Simulation summary

crystal & symmetry & method & result \\
\hline
Hf7AlN2 & Fm-3m & PET-MAD-S 1.6 (machine-learned potential) & bulk modulus 138 GPa \\
Pt3 Sc2 Sr1 & P4/mmm & r²SCAN & magnetic moment 0.00 μB per atom \\